Calculated properties

r²SCAN run on La2Pt9Al16 [Immm] finished: EFG V_zz (La) = -9.16 ×10²¹ V/m², lanthanum electric field gradient (EFG) asymmetry parameter = 0.05, La quadrupolar coupling magnitude = 45.6 MHz, highest NQR transition frequency for La = 9.77 MHz
r²SCAN run on Rb2PaO4 [I4/mmm] finished: EFG V_zz (Rb) = -1.24 ×10²¹ V/m², rubidium electric field gradient (EFG) asymmetry parameter = 0.00, Rb quadrupolar coupling magnitude = 3.99 MHz, highest NQR transition frequency for Rb = 1.99 MHz
r²SCAN run on Ti8CuC4 [C2/m] finished: EFG V_zz (Cu) = 1.52 ×10²¹ V/m², copper electric field gradient (EFG) asymmetry parameter = 0.73, Cu quadrupolar coupling magnitude = 8.10 MHz, highest NQR transition frequency for Cu = 4.39 MHz
r²SCAN run on Cs2Rb5Au3O2 [I4/mmm] finished: EFG V_zz (Cs) = -14.1 ×10²¹ V/m², cesium electric field gradient (EFG) asymmetry parameter = 0.00, Cs quadrupolar coupling magnitude = 1.17 MHz, highest NQR transition frequency for Cs = 0.251 MHz, oxygen electric field gradient (EFG) asymmetry parameter = 0.00
r²SCAN run on TiRhIn5 [P4/mmm] finished: EFG V_zz (Ti) = -1.43 ×10²¹ V/m², titanium electric field gradient (EFG) asymmetry parameter = 0.00, Ti quadrupolar coupling magnitude = 8.55 MHz, highest NQR transition frequency for Ti = 1.83 MHz, EFG V_zz (Rh) = 0.63 ×10²¹ V/m², rhodium electric field gradient (EFG) asymmetry parameter = 0.00
r2SCAN+U run on CaMnRuO6 [P312] finished: EFG V_zz (O) = -3.38 ×10²¹ V/m², oxygen electric field gradient (EFG) asymmetry parameter = 0.95, O quadrupolar coupling magnitude = 2.09 MHz, highest NQR transition frequency for O = 0.558 MHz
r²SCAN run on BaAgIn2Ga [I4mm] finished: EFG V_zz (In) = -8.54 ×10²¹ V/m², indium electric field gradient (EFG) asymmetry parameter = 0.25, In quadrupolar coupling magnitude = 159 MHz, highest NQR transition frequency for In = 26.4 MHz, EFG V_zz (Ga) = -1.10 ×10²¹ V/m², gallium electric field gradient (EFG) asymmetry parameter = 0.00
r²SCAN run on BaSrAg [Pbca] finished: EFG V_zz (Ba) = 4.11 ×10²¹ V/m², barium electric field gradient (EFG) asymmetry parameter = 0.86, Ba quadrupolar coupling magnitude = 23.5 MHz, highest NQR transition frequency for Ba = 13.1 MHz, EFG V_zz (Sr) = 2.23 ×10²¹ V/m², strontium electric field gradient (EFG) asymmetry parameter = 0.51
r2SCAN+rVV10 run on EuAgBi [P63/mmc] finished: EFG V_zz (Eu) = 1.10 ×10²¹ V/m², europium electric field gradient (EFG) asymmetry parameter = 0.00, Eu quadrupolar coupling magnitude = 24.1 MHz, highest NQR transition frequency for Eu = 7.23 MHz, EFG V_zz (Ag) = 11.3 ×10²¹ V/m², silver electric field gradient (EFG) asymmetry parameter = 0.00
r2SCAN+rVV10 run on C9H14CdN3NaO10 [P-1] finished: EFG V_zz (Na) = 0.74 ×10²¹ V/m², sodium electric field gradient (EFG) asymmetry parameter = 0.80, Na quadrupolar coupling magnitude = 1.85 MHz, highest NQR transition frequency for Na = 1.02 MHz, EFG V_zz (Cd) = 5.90 ×10²¹ V/m², cadmium electric field gradient (EFG) asymmetry parameter = 0.97
r²SCAN run on Y3RhSn3 [C2/m] finished: EFG V_zz (Rh) = 6.08 ×10²¹ V/m², rhodium electric field gradient (EFG) asymmetry parameter = 0.54
r2SCAN+rVV10 run on Ag2ZnGeTe4 [I-4] finished: EFG V_zz (Zn) = -0.18 ×10²¹ V/m², zinc electric field gradient (EFG) asymmetry parameter = 0.00, Zn quadrupolar coupling magnitude = 0.530 MHz, highest NQR transition frequency for Zn = 0.159 MHz, EFG V_zz (Ge) = 0.034 ×10²¹ V/m², germanium electric field gradient (EFG) asymmetry parameter = 0.00
r²SCAN run on Na2MgRh2O6 [C2/m] finished: EFG V_zz (Na) = -1.01 ×10²¹ V/m², sodium electric field gradient (EFG) asymmetry parameter = 0.06, Na quadrupolar coupling magnitude = 2.55 MHz, highest NQR transition frequency for Na = 1.28 MHz, EFG V_zz (Mg) = -0.61 ×10²¹ V/m², magnesium electric field gradient (EFG) asymmetry parameter = 0.59
r²SCAN run on Y2IrIn [P4/mmm] finished: EFG V_zz (Y) = 0.34 ×10²¹ V/m², yttrium electric field gradient (EFG) asymmetry parameter = 0.00, EFG V_zz (In) = -8.14 ×10²¹ V/m², indium electric field gradient (EFG) asymmetry parameter = 0.00, In quadrupolar coupling magnitude = 152 MHz, highest NQR transition frequency for In = 25.3 MHz
r2SCAN+rVV10 run on Ni2SnSe3 [R-3m] finished: EFG V_zz (Sn) = -8.70 ×10²¹ V/m², tin electric field gradient (EFG) asymmetry parameter = 0.00, EFG V_zz (Se) = 4.32 ×10²¹ V/m², selenium electric field gradient (EFG) asymmetry parameter = 0.57
r²SCAN run on HfRuRh2B [P4/mmm] finished: EFG V_zz (Hf) = 3.71 ×10²¹ V/m², hafnium electric field gradient (EFG) asymmetry parameter = 0.00, Hf quadrupolar coupling magnitude = 303 MHz, highest NQR transition frequency for Hf = 64.8 MHz, EFG V_zz (Ru) = -6.10 ×10²¹ V/m², ruthenium electric field gradient (EFG) asymmetry parameter = 0.00